{"formula": "PtCu3", "sg": "Pm-3m", "xc": "r²SCAN", "vibrational entropy (50 K) [J/(mol K)]": 12.8, "vibrational entropy (100 K) [J/(mol K)]": 46.0, "vibrational entropy (200 K) [J/(mol K)]": 100.8, "vibrational entropy (298 K) [J/(mol K)]": 137.6, "vibrational entropy (600 K) [J/(mol K)]": 205.6, "vibrational entropy (1000 K) [J/(mol K)]": 256.0}
{"formula": "Zr6Pt16Al7", "sg": "Fm-3m", "xc": "r²SCAN", "energy above hull [meV/atom]": 20, "cohesive energy [eV/atom]": 6.35, "states at Fermi level [per eV per atom]": 0.45, "unenhanced Sommerfeld coefficient [mJ/(mol K²)]": 31.0, "density [g/cm³]": 13.59, "formation energy with spin-orbit coupling [eV/atom]": -1.147}
{"formula": "Cu3Co", "sg": "R-3m", "xc": "PBEsol+DMFT", "electronic heat capacity coefficient γ [mJ/(mol K²)]": 11.268}
{"formula": "Y12Cu6Ga", "sg": "Im-3", "xc": "r²SCAN", "energy above hull [meV/atom]": 23, "cohesive energy [eV/atom]": 4.20, "states at Fermi level [per eV per atom]": 0.44, "unenhanced Sommerfeld coefficient [mJ/(mol K²)]": 19.8, "density [g/cm³]": 5.31}
{"formula": "Co5PdAl6", "sg": "Cmmm", "xc": "PBEsol+DMFT", "electronic heat capacity coefficient γ [mJ/(mol K²)]": 33.92}
{"formula": "CaMg5Rh2", "sg": "Immm", "xc": "r²SCAN", "energy above hull [meV/atom]": 58, "cohesive energy [eV/atom]": 3.00, "states at Fermi level [per eV per atom]": 0.41, "unenhanced Sommerfeld coefficient [mJ/(mol K²)]": 7.68, "density [g/cm³]": 3.60}
{"formula": "BaTbMn2O5", "sg": "P4/nmm", "xc": "r2SCAN+U", "energy above hull [meV/atom]": 0.0, "states at Fermi level [per eV per atom]": 0.07, "unenhanced Sommerfeld coefficient [mJ/(mol K²)]": 1.44, "density [g/cm³]": 6.83, "net moment without 4f moments [μB per formula unit]": 0.00}
{"formula": "YGaTeO6", "sg": "P-31c", "xc": "r²SCAN", "vibrational entropy (50 K) [J/(mol K)]": 8.1, "vibrational entropy (100 K) [J/(mol K)]": 35.1, "vibrational entropy (200 K) [J/(mol K)]": 99.0, "vibrational entropy (298 K) [J/(mol K)]": 157.5, "vibrational entropy (600 K) [J/(mol K)]": 288.9, "vibrational entropy (1000 K) [J/(mol K)]": 396.9}
{"formula": "CoPd3Zn4", "sg": "P4/mmm", "xc": "PBEsol+DMFT", "electronic heat capacity coefficient γ [mJ/(mol K²)]": 7.560}
{"formula": "Sc4Mg3Ga", "sg": "P4/mmm", "xc": "r²SCAN", "energy above hull [meV/atom]": 27, "cohesive energy [eV/atom]": 3.21, "states at Fermi level [per eV per atom]": 0.71, "unenhanced Sommerfeld coefficient [mJ/(mol K²)]": 13.44, "density [g/cm³]": 3.04}
{"formula": "Ti4Cr9", "sg": "R-3m", "xc": "r²SCAN", "energy above hull [meV/atom]": 156, "cohesive energy [eV/atom]": 3.70, "states at Fermi level [per eV per atom]": 0.59, "unenhanced Sommerfeld coefficient [mJ/(mol K²)]": 18.2, "density [g/cm³]": 6.37}
{"formula": "ZrMo", "sg": "Imma", "xc": "r²SCAN", "energy above hull [meV/atom]": 84, "cohesive energy [eV/atom]": 5.67, "states at Fermi level [per eV per atom]": 0.91, "unenhanced Sommerfeld coefficient [mJ/(mol K²)]": 4.32, "density [g/cm³]": 8.24}
{"formula": "La8C8Cl5", "sg": "P21/c", "xc": "r²SCAN", "energy above hull [meV/atom]": 2, "cohesive energy [eV/atom]": 5.97, "states at Fermi level [per eV per atom]": 0.32, "unenhanced Sommerfeld coefficient [mJ/(mol K²)]": 15.5, "density [g/cm³]": 5.12}
{"formula": "Y8ZnIn3", "sg": "P63mc", "xc": "r²SCAN", "energy above hull [meV/atom]": 0.0, "cohesive energy [eV/atom]": 3.91, "states at Fermi level [per eV per atom]": 0.58, "unenhanced Sommerfeld coefficient [mJ/(mol K²)]": 16.3, "density [g/cm³]": 5.55}
{"formula": "NiAs-type TiTe", "case": "at a pressure of 4.5 GPa", "xc": "PBEsol+DMFT", "electronic heat capacity coefficient γ [mJ/(mol K²)]": 4.968}
{"formula": "Nb3Ru4Ga", "sg": "R-3m", "xc": "r²SCAN", "energy above hull [meV/atom]": 55, "cohesive energy [eV/atom]": 6.31, "states at Fermi level [per eV per atom]": 0.72, "unenhanced Sommerfeld coefficient [mJ/(mol K²)]": 13.52, "density [g/cm³]": 10.31}
{"formula": "Ti2NbZn", "sg": "P4/mmm", "case": "double counting: fixed, bands: pbesol, kelvin: 600", "xc": "PBEsol+DMFT at 600 K with a fixed double counting", "magnetic ions' share of the states at the poorer edge of the gap by DMFT, taken as 0 if there is no gap or a wide band sets it [%]": 0.00, "electronic heat capacity coefficient by DMFT [mJ/(mol K²)]": 16.52}
{"formula": "Ga", "sg": "C2/m", "experiment": "Ga (Cmce): cohesive energy = 2.87 eV per atom (heat of atomization); Ga (alpha (A11), Cmce): density = 5.91 g/cm³; Ga (orthorhombic, Cmce): Sommerfeld coefficient = 0.6 mJ/(mol K²)", "xc": "r²SCAN", "energy above hull [meV/atom]": 87, "cohesive energy [eV/atom]": 2.75, "states at Fermi level [per eV per atom]": 0.33, "unenhanced Sommerfeld coefficient [mJ/(mol K²)]": 0.79, "density [g/cm³]": 6.39}
{"formula": "Ra2Si", "sg": "Pnma", "xc": "r2SCAN, harmonic", "ratio of the lowest phonon gap's upper edge to its lower (1 if there is no gap) by r2SCAN": 1.68, "zero-point energy by r2SCAN [meV per atom]": 16.5, "vibrational entropy at 298 K by r2SCAN [J/(mol K)]": 155.4}
{"formula": "RaGdB12", "sg": "P4/mmm", "xc": "r²SCAN", "energy above hull [meV/atom]": 2, "cohesive energy [eV/atom]": 6.15, "states at Fermi level [per eV per atom]": 0.09, "unenhanced Sommerfeld coefficient [mJ/(mol K²)]": 2.8, "density [g/cm³]": 5.73, "formation energy with spin-orbit coupling [eV/atom]": -0.448}
{"formula": "Y2IrPt3Al4", "sg": "P-4m2", "xc": "r²SCAN", "energy above hull [meV/atom]": 15, "cohesive energy [eV/atom]": 5.85, "states at Fermi level [per eV per atom]": 0.63, "unenhanced Sommerfeld coefficient [mJ/(mol K²)]": 14.9, "density [g/cm³]": 9.76, "formation energy with spin-orbit coupling [eV/atom]": -1.166}
{"formula": "Pd5AlSb", "sg": "P4/mmm", "xc": "r²SCAN", "energy above hull [meV/atom]": 19, "cohesive energy [eV/atom]": 4.39, "states at Fermi level [per eV per atom]": 0.15, "unenhanced Sommerfeld coefficient [mJ/(mol K²)]": 2.52, "density [g/cm³]": 9.83, "formation energy with spin-orbit coupling [eV/atom]": -0.575}
{"formula": "PtSnBi3", "sg": "C2/m", "xc": "r2SCAN+rVV10", "energy above hull [meV/atom]": 153, "cohesive energy [eV/atom]": 3.54, "states at Fermi level [per eV per atom]": 0.29, "unenhanced Sommerfeld coefficient [mJ/(mol K²)]": 3.45, "density [g/cm³]": 10.93, "formation energy with spin-orbit coupling [eV/atom]": -0.048}
{"formula": "Nb2Ru3Zn2", "sg": "C2/m", "xc": "r²SCAN", "energy above hull [meV/atom]": 80, "cohesive energy [eV/atom]": 5.20, "states at Fermi level [per eV per atom]": 0.49, "unenhanced Sommerfeld coefficient [mJ/(mol K²)]": 7.98, "density [g/cm³]": 9.69}
{"formula": "Mg2CuZn3", "sg": "P63/mmc", "xc": "r²SCAN", "energy above hull [meV/atom]": 13, "cohesive energy [eV/atom]": 2.14, "states at Fermi level [per eV per atom]": 0.28, "unenhanced Sommerfeld coefficient [mJ/(mol K²)]": 3.90, "density [g/cm³]": 5.54}
{"formula": "Hf2CuAs4", "sg": "P-4m2", "xc": "r²SCAN", "energy above hull [meV/atom]": 44, "cohesive energy [eV/atom]": 4.69, "states at Fermi level [per eV per atom]": 0.17, "unenhanced Sommerfeld coefficient [mJ/(mol K²)]": 2.73, "density [g/cm³]": 9.37, "formation energy with spin-orbit coupling [eV/atom]": -0.674}
{"formula": "Pd2Pt3Ag", "sg": "P-3m1", "xc": "r²SCAN", "energy above hull [meV/atom]": 11, "cohesive energy [eV/atom]": 4.73, "states at Fermi level [per eV per atom]": 1.30, "unenhanced Sommerfeld coefficient [mJ/(mol K²)]": 18.36, "density [g/cm³]": 16.27, "formation energy with spin-orbit coupling [eV/atom]": -0.041}
{"formula": "BaAg2Au4", "sg": "I4/mmm", "xc": "r²SCAN", "energy above hull [meV/atom]": 34, "cohesive energy [eV/atom]": 3.44, "states at Fermi level [per eV per atom]": 0.35, "unenhanced Sommerfeld coefficient [mJ/(mol K²)]": 5.74, "density [g/cm³]": 12.74, "formation energy with spin-orbit coupling [eV/atom]": -0.354}
{"formula": "CaAuAl", "sg": "Pnma", "xc": "r²SCAN", "vibrational entropy (50 K) [J/(mol K)]": 14.1, "vibrational entropy (100 K) [J/(mol K)]": 39.6, "vibrational entropy (200 K) [J/(mol K)]": 80.4, "vibrational entropy (298 K) [J/(mol K)]": 107.7, "vibrational entropy (600 K) [J/(mol K)]": 158.4, "vibrational entropy (1000 K) [J/(mol K)]": 196.2}
{"formula": "Sr2Cu4Ga3Sn", "sg": "P-4m2", "xc": "r²SCAN", "energy above hull [meV/atom]": 80, "cohesive energy [eV/atom]": 3.41, "states at Fermi level [per eV per atom]": 0.42, "unenhanced Sommerfeld coefficient [mJ/(mol K²)]": 9.9, "density [g/cm³]": 6.44, "formation energy with spin-orbit coupling [eV/atom]": -0.315}
{"formula": "tetragonal SrCuO2", "case": "(001) biaxial strain, ε = +1.6%", "xc": "PBEsol+DMFT", "electronic heat capacity coefficient γ [mJ/(mol K²)]": 2.692}
{"formula": "TaPd3(100) surface", "sg": "Pmmn", "case": "film 4.5 angstroms in thickness", "xc": "PBEsol+DMFT", "electronic heat capacity coefficient γ [mJ/(mol K²)]": 5.168}